DFT results

Calculations on Mg<sub>3</sub>GeN [Pm-3m] with DFT-r2SCAN yield an average DOS within approximately ±0.2 eV of the Fermi level of 0.555 states/eV per atom.
With BLYP, we obtain for La<sub>3</sub>In<sub>2</sub> [Immm] ((010) in-plane biaxial strain of -3.6%) (remark: doubtful: it relaxed to a cell whose proportions differ from the given one's by over 8%) an average DOS within approximately ±0.2 eV of the Fermi level of 1.155 states/eV per atom, an E<sub>strained</sub> − E<sub>unstrained</sub> of 17.53 meV per atom and an average of the two in-plane principal stresses (tension taken as positive) of -2.297 GPa.
Calculations on HfTa<sub>2</sub>C [Cmmm] with rSCAN yield an average DOS within approximately ±0.2 eV of the Fermi level of 0.486 states/eV per atom and an average Fermi velocity of 4.568 10⁵ m/s.
With DFT-r2SCAN, we obtain for TiWSi [P4/nmm] an average DOS within approximately ±0.2 eV of the Fermi level of 0.644 states/eV per atom.
Calculations on Sc<sub>2</sub>AsTe [R-3m] (+3% axial strain in the [11-20] direction) with WC yield an average DOS within approximately ±0.2 eV of the Fermi level of 0.507 states/eV per atom and an average Fermi velocity of 4.327 10⁵ m/s.
With DFT (LDA), we obtain for BaFeRhO<sub>6</sub> [P312] (pressurized to 1.5 GPa) an average DOS within approximately ±0.2 eV of the Fermi level of 0.322 states/eV per atom, a spin polarization near the Fermi level of 25.45 % and a largest atomic spin magnetic moment of 1.636 μB.
With DFT-HSE06, we obtain for a (100) film of CaCo2Si2 (about 10 Å thick, with Ni for the outermost Co) an average DOS within approximately ±0.2 eV of the Fermi level of 0.308 states/eV per atom.
Calculations on the (10-11) facet of YFe<sub>6</sub>Si<sub>6</sub> [P6/mmm] (slab thickness = 11.1 Å) with r²SCAN+rVV10 yield an average DOS within approximately ±0.2 eV of the Fermi level of 0.477 states/eV per atom, a spin polarization near the Fermi level of -19.79 % and a largest atomic spin magnetic moment of 2.638 μB.